| formula | symmetry | system | method | remark | result | experiment |
|---|---|---|---|---|---|---|
| Pt4Mg4Y3 | No. 71 | - | r²SCAN | - | σ_abs/V for a small spherical nanoparticle in water at λ = 400–700 nm 24 μm²/μm³; σ_abs/V for a small spherical nanoparticle in water at λ = 700–1350 nm 4.6 μm²/μm³ | - |
| amorphous Si21Y17.2O50.1N11.8 | - | - | a learned potential | - | mass density (ρ) 3.883 g/cm³; atomic density 75.874 atoms/nm³; average cation coordination 5.208 | - |
| Sn2MnPbCl8 | No. 2 | - | HSE | - | calculated band gap E_g 3.79 eV | - |
| Ag2GeTeS2 | No. 44 | - | r²SCAN+rVV10 | - | wavenumber shift per unit pressure of the highest-lying mode 7.0 cm-1/GPa; mode gamma of the highest-energy phonon 0.99; minimum phonon Gruneisen parameter with a low-frequency cutoff of 50 cm-1 -0.4; bulk modulus (K) 57 GPa | - |
| Sr2SiTe2S2 | No. 11 | - | r²SCAN+rVV10 | - | elastic stiffness C11 59.8 GPa; elastic stiffness C12 24.2 GPa; elastic stiffness C13 23.4 GPa; elastic stiffness C22 70.7 GPa; elastic stiffness C23 20.1 GPa; elastic stiffness C33 65.5 GPa | - |
| Al4GaInP6 | No. 1 | - | HSE | - | calculated density 3.121 g/cm³; ⟨d_NN⟩ 2.375 Å; a-axis lattice constant 6.779 Å; length of lattice vector b 6.778 Å; c lattice constant 6.782 Å; In–neighbour distance averaged over the 4 closest atoms 2.523 Å | - |
| IrZn2CuO6 | No. 14 | (001) facet, terminated by Zn over O, from the bulk band edges | r²SCAN | - | conduction band minimum below the vacuum level 5.10 eV | - |
| AlMg2 | No. 15 | - | DFT-LDA | - | near-Fermi-level density of states (DOS, window half-width ≈ 0.2 eV) 0.435 states/eV per atom | - |
| MgAgAsO4 | No. 82 | vacant oxygen site | r²SCAN with HSE06 band edges | further charges may be stable | FWHM at room temperature of the luminescence from electron capture by a centre of charge +1 0.46 eV | - |
| B2 BeCo | - | - | r²SCAN | - | μ_0M 0.31 T; P(E_F) -64 % | - |
| rock-salt PbTe | No. 225 | - | r²SCAN+rVV10 | - | ΔH_f -0.49 eV per atom | formation enthalpy -70.7 kJ/mol (298 K) |
| D022 TaNi3 | I4/mmm | - | r²SCAN | - | ΔH_f -0.34 eV per atom | - |
| KAuN12 | No. 15 | - | r²SCAN | - | effective mass m_n* for electrons 10° away from [101] 2.0 m_0; m_e* along b 4.1 m_0; effective electron mass at 24° to the c direction 18 m_0 | - |
| Be2PtCo | No. 225 | - | r²SCAN | - | largest local moment 1.00 μB; μ_0M 0.00 T; magnitude of the spin polarisation of the Fermi-level density of states 0.00 %; energetic preference for ferromagnetism over the lowest-lying alternative ordering -45 meV per magnetic atom | - |
| langasite-type HfGa5La3O14 | - | holes | r²SCAN + SOC | - | Seebeck coefficient at room temperature and a carrier concentration of 1e+18 cm⁻³ 747 μV/K; Seebeck coefficient at room temperature and a carrier concentration of 1e+19 cm⁻³ 549 μV/K; Seebeck coefficient at room temperature and a carrier concentration of 1e+20 cm⁻³ 351 μV/K; Seebeck coefficient at room temperature and a carrier concentration of 1e+21 cm⁻³ 155 μV/K | - |
| AgAsOF4 | No. 14 | - | r²SCAN | - | E above hull 0.0 meV per atom; cohesive energy (E_coh) 3.55 eV per atom; calculated density 5.00 g/cm³ | - |
| SnHgPbS3 | No. 156 | - | PET-OMat-S (machine-learned potential) | - | softest optical mode frequency at q = 0 (negative if unstable) 38.97 1/cm | - |
| Ru2BiSb | Pmc21 | 1 + 1 superlattice | TM | doubtful: it includes the strain energy of another functional's geometry | ΔH_f 0.06 eV per atom | - |
| potassium Kurrol's salt (KPO3) | No. 14 | - | r²SCAN shifted to the HSE06 gap | - | photon energy at which the direct absorption coefficient reaches 1 μm⁻¹ 8.02 eV; calculated offset of the absorption onset above the band gap 1.00 eV; photon energy at which the direct absorption coefficient reaches 10 μm⁻¹ 8.94 eV; absorption coefficient at 589 nm from direct transitions 0.00 per μm; theoretical maximum power conversion efficiency of a 0.5 μm thick solar cell from direct absorption 0.0 % | - |
| Cs2As2OF10 | P21/m | - | r²SCAN | has imaginary modes | maximum imaginary frequency in the phonon spectrum (given as negative) -21 1/cm; highest phonon frequency ω_max 867 1/cm; highest zone-center longitudinal optical phonon frequency 867 1/cm | - |
| Cu2InAlSSe3 | P1 | neutral S vacancy, 40-atom cell | B3PW91 | - | calculated widest DOS gap near the Fermi level E_F 1.892 eV; calculated electronic gap between occupied and empty levels 1.892 eV | - |
| CaB3O3(OH)5·4H2O | No. 14 | - | revPBE+D3 | - | orientation-averaged shear modulus G 17.3 GPa; E (polycrystalline average) 43.6 GPa; effective isotropic Poisson ratio 0.258; elastic constant C11 59.8 GPa; elastic constant C12 16.9 GPa; elastic constant C13 17.7 GPa | - |
| VP2O4Cl7 | No. 2 | - | r²SCAN + SOC | - | valence-band spin splitting 0.00 meV; α (VB spin splitting) 0.00 eV Å; conduction-band spin splitting 0.00 meV; CB spin-splitting coefficient α 0.00 eV Å | - |
| Ti2ScBa3O9 | No. 164 | neutral nitrogen interstitial, vs. pure elements, 30 atoms/cell | vdW-DF2 | doubtful: it includes the strain energy of another functional's geometry | ΔE_f 3.31 eV | - |